First-principles data

TaNb6Ni6 in R-3m
functional: r²SCAN
Fermi-level DOS including spin-orbit effects: 0.90 per eV per atom
cohesive energy per atom with spin-orbit coupling (SOC): 5.84 eV atom⁻¹

ZrTa₈Nb₂ in C2/m
functional: r²SCAN
Fermi-level DOS including spin-orbit effects: 1.41 per eV per atom
cohesive energy per atom with spin-orbit coupling (SOC): 7.08 eV atom⁻¹